Calculated properties

monoclinic AgPtRh [P2/m, #10], 1 + 1 superlattice
functional: PBEsol+DMFT
highest long-lived on-site d-electron moment in the paramagnetic (PM) phase: 0.271 Bohr magnetons
largest instantaneous d-shell magnetic moment: 1.300 Bohr magnetons
mass enhancement m*/m: 1.200

tetragonal AgTi₂ [I4/mmm, #139], Cd on the Ti site, 5.56% Cd
functional: PBEsol+DMFT
highest long-lived on-site d-electron moment in the paramagnetic (PM) phase: 0.171 Bohr magnetons
largest instantaneous d-shell magnetic moment: 1.702 Bohr magnetons

VInSbF6 [P3], +2% biaxial strain in the (0001) plane, other dimensions held
functional: PBEsol+DMFT
highest long-lived on-site d-electron moment in the paramagnetic (PM) phase: 2.971 Bohr magnetons
largest instantaneous d-shell magnetic moment: 3.004 Bohr magnetons

monoclinic Hf₂O₇Ti₂ [C2/m, #12]
functional: PBEsol+DMFT
highest long-lived on-site d-electron moment in the paramagnetic (PM) phase: 0.970 Bohr magnetons
largest instantaneous d-shell magnetic moment: 1.312 Bohr magnetons